First-principles data

Task: estimate the r2SCAN+rVV10, against HSE06's band edges result for Hᵢ in LiAgSiTe₃ [Cc, No. 9].
Answer: EC − ED 1.28 eV, acceptor ionisation energy (EA − EV) 0.55 eV, distance of the deepest charge transition level from the closer band edge 0.55 eV and ΔE_form(H_i, q = +1) at the VBM 0.77 eV

Q: What does r2SCAN, against HSE06's band edges give for interstitial H in Li2Cu2SiTe3Se [Pnma]?
A: The EC − ED is 1.09 eV, the acceptor ionisation energy (EA − EV) is 0.46 eV, the distance of the deepest charge transition level from the closer band edge is 0.46 eV and the ΔE_form(H_i, q = +1) at the VBM is 1.29 eV.

Q: What does r2SCAN, against HSE06's band edges give for Ca_{Dy} in Dy₁₅H₄O₁₅F₁₁ [Cm, No. 8] (remark: 4f levels left out)?
A: The EC − ED is 3.16 eV, the acceptor ionisation energy (EA − EV) is 2.44 eV and the distance of the deepest charge transition level from the closer band edge is 2.44 eV.

Q: What does r2SCAN, against HSE06's band edges give for Pᵢ in Al₂Si₂O₇ [C2/c, No. 15]?
A: The EC − ED is 3.70 eV, the acceptor ionisation energy (EA − EV) is 4.89 eV and the distance of the deepest charge transition level from the closer band edge is 3.49 eV.